amorphous WO (atomic ratio W:O = 25:75), rhenium incorporated on the tungsten site, averaged over sites, E_F − E_v = 0, μ(Re) = E(hcp Re) and μ(W) = E(bcc W) per atom
functional: r2SCAN
remark: the same calculation in HSE06 failed its lab check; a learned potential made the glass
formation energy (charge +1): 0.48 eV
formation energy (charge 0): 2.50 eV
formation energy (charge -1): 5.06 eV
formation energy (charge -2): 7.69 eV

AuAgSr₄ (P4/mmm)
functional: r2SCAN
remark: elastically unstable
density: 4.73 g/cm³